{"compound": "Ga3 Rh1", "space_group": "#136", "method": "r²SCAN", "Rh–Ga nearest-neighbor distance [Å]": 2.44}
{"compound": "amorphous tantalum lanthanum hafnium oxide (La/(Ta+La+Hf) = 0.36, Hf/(Ta+La+Hf) = 0.27)", "method": "r2SCAN+rVV10", "remark": "a learned potential made the glass", "mass density ρm [g/cm³]": 7.74}
{"compound": "Na4 Sc3 Se8 V1", "space_group": "#166", "method": "r²SCAN", "Vzz(Sc) [×10²¹ V/m²]": 0.30, "ηQ(Sc)": 0.64, "Sc quadrupolar coupling magnitude [MHz]": 1.62, "highest zero-field quadrupole resonance frequency of the Sc nuclei [MHz]": 0.332, "Vzz(V) [×10²¹ V/m²]": 7.03, "ηQ(V)": 0.24}
{"compound": "Ni3 Sc2 Zn1", "space_group": "#194", "method": "r²SCAN", "(ρλ)_max (worst transport axis) [×10⁻¹⁶ Ω m²]": 17.0}
{"compound": "SrRh6SiBi3", "space_group": "P-6m2", "method": "r²SCAN", "Sr 4d PDOS at EF (states/eV/Sr atom)": 0.14, "Rh 4d PDOS at EF (states/eV/Rh atom)": 0.43, "Si 3p PDOS at EF (states/eV/Si atom)": 0.13, "Bi 6s PDOS at EF (states/eV/Bi atom)": 0.030, "Bi 6p PDOS at EF (states/eV/Bi atom)": 0.21}
{"compound": "Hf1 In1 Pd2", "space_group": "#123", "method": "LDA (VWN)", "electronic DOS in a window of about ±0.2 eV centered on the Fermi energy [states/eV per atom]": 0.519, "average band velocity magnitude at EF [10⁵ m/s]": 4.072}
{"compound": "Ag3 Ga1 In2", "space_group": "#63", "method": "r²SCAN", "⟨q_Bader⟩(Ag) [e]": -0.29, "⟨q_Bader⟩(In) [e]": 0.35, "⟨q_Bader⟩(Ga) [e]": 0.16}
{"compound": "Hf1 Pd3 Se5", "space_group": "#146", "method": "r²SCAN", "heat of formation [eV per atom]": -0.44}
{"compound": "Ba1 O3 Sn2", "space_group": "#63", "method": "r²SCAN", "linear pressure coefficient of Eg [meV/GPa]": -54.8, "theoretical hydrostatic deformation potential of the gap (dE_g/dlnV) [eV]": 2.47, "theoretical volume deformation potential of the minimum direct band gap [eV]": 2.89, "inverse volume compressibility [GPa]": 45.0}
{"compound": "Br8 Tl6 V1", "space_group": "#225", "method": "r2SCAN+U+rVV10", "electron effective mass m* [mₑ]": 0.32}
{"compound": "Be4 O7 S1", "space_group": "#216", "method": "r²SCAN", "remark": "doubtful", "hole effective mass (harmonic mean over directions) [mₑ]": 1.415}
{"compound": "SrNbO3", "space_group": "Pnma", "method": "r²SCAN", "strontium phonon band centre [cm^-1]": 110, "niobium phonon band centre [cm^-1]": 253, "oxygen phonon band centre [cm^-1]": 399}
{"compound": "Br5 Tl3 Zn1", "space_group": "#140", "method": "r2SCAN+rVV10", "me* (∥ ab) [mₑ]": 0.68, "conduction-band effective mass along c [mₑ]": 1.9}
{"compound": "In1 N3 Ti4", "space_group": "#194", "method": "r²SCAN", "energy of the highest-frequency phonon mode [meV]": 75}
{"compound": "S3 Si1 Y4", "space_group": "#221", "method": "r²SCAN", "ħω_p (intraband, unscreened) [eV]": 4.35, "lowest plasmon energy [eV]": 17.31, "absorptance averaged over the solar spectrum in the opaque limit [%]": 52, "daylight transmittance of a 10 nm film [%]": 57, "absorptive part ε2 of the interband dielectric function averaged from 800 to 2500 nm": 13}
{"compound": "HoAsSe", "space_group": "Pnma", "method": "r²SCAN", "real permittivity ε′ at 633 nm": 2.4, "imaginary permittivity ε″ at 633 nm": 16}
{"compound": "LuNi4B", "space_group": "P6/mmm", "system": "dilute Cu solute", "method": "r²SCAN", "remark": "it replaces Ni; with a chemical potential of -0.3 eV for the replaced atom", "solution energy relative to the elemental solute [eV]": -0.35}
{"compound": "C17H16N2O3", "space_group": "#2", "method": "r2SCAN+rVV10", "mean C Bader volume [Å^3]": 9.7, "mean H Bader volume [Å^3]": 6.2, "mean O Bader volume [Å^3]": 15.7, "mean N Bader volume [Å^3]": 10.6}
{"compound": "GdFeON", "space_group": "Pca21", "method": "r²SCAN", "electron effective mass m* [mₑ]": 2.20}
{"compound": "Cu8Au", "space_group": "I4/mmm", "method": "r²SCAN", "heat of formation [eV per atom]": -0.01}
{"compound": "Tl3Pu2Br8", "space_group": "C2/m", "method": "HSE06", "theoretical bandgap [eV]": 0.00}
{"compound": "Ga1 La1 Zr1", "space_group": "#129", "method": "r²SCAN", "⟨q_Bader⟩(La) [e]": 1.12, "⟨q_Bader⟩(Zr) [e]": 0.75, "⟨q_Bader⟩(Ga) [e]": -1.86}
{"compound": "Ba1 Cu1 Ge1 Ni1", "space_group": "#160", "method": "r²SCAN", "plasma frequency [eV]": 3.92, "RMS Fermi velocity [×10⁵ m/s]": 5.50, "interconnect figure of merit ρλ [×10⁻¹⁶ Ω m²]": 19.6, "ωp,min [eV]": 1.34, "highest plasma frequency ωp in any direction [eV]": 4.71, "ρλ along the most favorable axis [×10⁻¹⁶ Ω m²]": 14.2}
{"compound": "Sc4Bi3Te", "space_group": "Cmmm", "method": "r2SCAN+rVV10", "interband contribution to ε2 at 3 eV": 14, "interband contribution to ε2 at 5 eV": 7.7}